DFT results

According to r²SCAN, FePd2Ag in P4/mmm has a conventional cell volume (4 atoms) of 60.20 Å³.